{"compound": "NbCl4", "space_group": "C2/m", "method": "PET-MAD-S 1.6+D3(BJ) (machine-learned potential)", "cell volume (Z = 4) [Å³]": 489.9}
{"compound": "Pd3Bi2S2", "space_group": "C2/m", "method": "r2SCAN", "volume of the conventional unit cell [Å³]": 596.7, "number of atoms in the cell": 28, "volume per atom [Å³]": 21.31}
{"compound": "TiWNbC3", "space_group": "P3m1", "method": "HISS", "unit-cell volume (Z = 1) [Å³]": 61.66}
{"compound": "FeVO4", "space_group": "Cmcm", "method": "PBEsol", "volume of the unit cell [Å³]": 281.0, "number of formula units Z": 4, "volume per atom [Å³]": 11.71}
{"compound": "Cs3AuBr2", "space_group": "Immm", "method": "r2SCAN+SOC", "unit cell volume (12 atoms) [Å³]": 583.7}
{"compound": "NaInBr2", "space_group": "Cmcm", "method": "optB86b-vdW", "unit-cell volume (Z = 4) [Å³]": 473.4}
{"compound": "B2 NiGa", "space_group": "Pm-3m", "method": "r2SCAN-L", "unit-cell volume (Z = 1) [Å³]": 24.32, "volume per atom [Å³]": 12.16}
{"compound": "Cd5HgS3TeSe2", "space_group": "Pm", "method": "PBE", "cell volume V (12 atoms) [Å³]": 348.4}